With MACE-MPA-0+D3(BJ) (machine-learned potential), we obtain for a 2D form of monoclinic MgGeO3 (space group P2_1/m) (2 layers) a cleavage energy of 0.51 J m⁻².

Calculations on La on Zr's site next to Sc on Zr's site in monoclinic ZrO2 (space group P21/c) with r2SCAN (remark: the host may rearrange around La_Zr–Sc_Zr(+1); a lower state of La_Zr–Sc_Zr(+1) may be missing; the host may rearrange around La_Zr–Sc_Zr(0)) yield a (+/0) CTL above the VBM of 0.04 eV.

Calculations on orthorhombic RhYLa2 (space group Cmcm) with r2SCAN yield a 5d-projected local density of states at the Fermi level per eV per lanthanum atom of 1.00, a 4f-projected local density of states at the Fermi level per eV per lanthanum atom of 0.092, a 4d-projected local density of states at the Fermi level per eV per yttrium atom of 0.93 and a 4d-projected local density of states at the Fermi level per eV per rhodium atom of 0.28.

Calculations on orthorhombic ordered ScSI0.5Br0.5 (space group Pmm2) with r²SCAN+rVV10 yield a magnitude of the Br quadrupole coupling constant of 78.3 MHz and a highest Br NQR frequency of 40.6 MHz.

With HSE06, we obtain for NaGaCl3Br (space group P1) a calculated minimum direct band gap of 5.607 eV.

Calculations on monoclinic TiEuSiO5 (space group C2/c) with r2SCAN yield an energy above the convex hull of 0.0 meV per atom, a crystal binding energy relative to isolated atoms of 6.53 eV per atom and a mass density of 5.31 g/cm3.

With HSE06+D3, we obtain for trigonal Sc2H2FBr3 (space group P3m1) (+6.75% shear strain between [11-20] and [0001]) a calculated minimum direct band gap of 4.098 eV, an elastic strain energy of 0.930 meV per atom and a stress in shear of 0.194 GPa.

With r2SCAN, we obtain for cubic TaCuBa2O6 (space group Fm-3m) (at 300 K) a median mean free path of heat carriers of 35 nm, a median phonon group velocity (heat-carrying modes) of 2.9 km s⁻¹ and a median phonon lifetime (heat-carrying modes) of 11 ps.

Calculations on Cs2BeHfS4 (space group Fddd) with r²SCAN+rVV10 yield an EFG V_zz (S) of 5.03 ×10²¹ V/m², a S quadrupolar asymmetry parameter η_Q of 0.40, a magnitude of the S quadrupole coupling constant of 8.45 MHz and a highest S NQR frequency of 4.33 MHz.

Calculations on hexagonal Nb3InS6 (space group P6_3/mcm) with r2SCAN yield a Re ε_r at 633 nm wavelength of 15 and an ε″(633 nm) of 5.1.

With r²SCAN+rVV10, we obtain for rhombohedral PaSc3Tl3S8 (space group R-3m) an E_form of -1.64 eV per atom.

With r2SCAN, we obtain for trigonal Sb5Te4 (space group P-3m1) a mass density of 6.39 g/cm3, a formation energy with respect to competing phases of 63 meV per atom, a crystal binding energy relative to isolated atoms of 2.45 eV per atom and a DOS at the Fermi level of 0.48 per eV per atom.